First-principles data

PBEsol+D3(BJ) gives orthorhombic HgLi2S2SnTe2 [#42] a formation enthalpy of -0.61 eV per atom.
r2SCAN predicts that monoclinic AuBaCa [#14] has a formation enthalpy of -0.56 eV per atom.
HSE06 predicts that rhombohedral AgBa2 [#166] (remark: doubtful: it includes the strain energy of another functional's geometry) has a formation enthalpy of -0.11 eV per atom.
r2SCAN gives hexagonal Pd3SrTl2 [#191] a formation enthalpy of -0.46 eV per atom.
r2SCAN predicts that orthorhombic Cu2HgSSe3Sn [#39] has a formation enthalpy of -0.31 eV per atom.
r2SCAN+rVV10 gives Sc2Mg2Ni [I4/mmm] a formation enthalpy of -0.22 eV per atom.
r2SCAN+rVV10 predicts that monoclinic CuLaSTe [#14] has a formation enthalpy of -1.52 eV per atom.
GAM predicts that Zr4CoAg [P4/mcc] (remark: doubtful: it includes the strain energy of another functional's geometry) has a formation enthalpy of 0.03 eV per atom.
r2SCAN gives orthorhombic AgAu2La [#59] a formation enthalpy of -0.63 eV per atom.
MS2 predicts that tetragonal AlMnRh2 [#123] (remark: doubtful: it includes the strain energy of another functional's geometry) has a formation enthalpy of -0.74 eV per atom.
r2SCAN predicts that tetragonal Cu6Si2Sr [#123] has a formation enthalpy of -0.18 eV per atom.
PBEsol predicts that triclinic O7P4Pd2S5 [#1] has a formation enthalpy of -1.13 eV per atom.
PET-OMAD-S (machine-learned potential) gives HfTi3W4As8 [Cm] a formation enthalpy of -0.48 eV per atom.
r2SCAN+rVV10 gives TlNbS3 [P21/c] a formation enthalpy of -0.92 eV per atom.
r2SCAN predicts that cubic CoGeMnNi [#216] has a formation enthalpy of -0.29 eV per atom.
rVV10 gives trigonal Co6Pd [#164] a formation enthalpy of 0.06 eV per atom.
r2SCAN gives monoclinic Cl4I2O6Pb3 [#15] a formation enthalpy of -0.92 eV per atom.
r2SCAN gives hexagonal Ag2Pd3Y3 [#193] a formation enthalpy of -0.62 eV per atom.
r2SCAN gives monoclinic CaIO2Sb [#11] a formation enthalpy of -2.01 eV per atom.
r2SCAN+D3(BJ) gives Bi3InSe6 [R-3m] (R-3m order with 17% unlike pairs) a formation enthalpy of -0.49 eV per atom.
r2SCAN+U predicts that monoclinic Ba7F34Fe7 [#12] has a formation enthalpy of -3.37 eV per atom.
r2SCAN+rVV10 predicts that Ag3PtSbTe4 [Pca21] has a formation enthalpy of -0.15 eV per atom.
r2SCAN predicts that rhombohedral As5Fe12 [#155] has a formation enthalpy of 0.00 eV per atom.
r2SCAN predicts that monoclinic InN5SiZr2 [#8] has a formation enthalpy of -1.23 eV per atom.
r2SCANh gives trippkeite As2CuO4 a formation enthalpy of -1.16 eV per atom.
MACE-MPA-0 (machine-learned potential) predicts that rhombohedral Co3IrTaTi [#160] has a formation enthalpy of -0.36 eV per atom.
HSE06 gives orthorhombic GeSr2Zn3 [#25] a formation enthalpy of -0.35 eV per atom.
r2SCAN predicts that trigonal Fe3Mn2V4 [#164] has a formation enthalpy of -0.13 eV per atom.
r2SCAN gives B-type O3Sc2 [#12] a formation enthalpy of -3.79 eV per atom. In experiments on O3Sc2 (Ia-3), the formation enthalpy is -1906.7 kJ/mol (298 K).
PET-MAD-S 1.6 (machine-learned potential) gives monoclinic MoN3Y [#15] a formation enthalpy of -1.14 eV per atom.
PBEsol predicts that tetragonal AtLu3O4 [#123] has a formation enthalpy of -3.12 eV per atom.
PBEsol predicts that orthorhombic Ag3Al2Ca [#65] has a formation enthalpy of -0.30 eV per atom.